Calculated properties

## monoclinic Ni5Zn3Al2 (C2/m, No. 12)
r²SCAN results
formation energy from the elements: -0.4 eV per atom